Calculated properties

| Compound | Symmetry | Functional | Formation energy from the elements [eV/atom] |
|---|---|---|---|
| beta-pentalithium aluminate | - | r2SCAN meta-GGA | -2.39 |
| Ta5GaGe2 | I4/mcm | r2SCAN meta-GGA | -0.40 |
| Ba6Si2I3Br | C2/m | r2SCAN+rVV10 | -1.36 |
| ordered Sr0.2Ca0.8Se | C2/m | r2SCAN+rVV10 | -2.34 |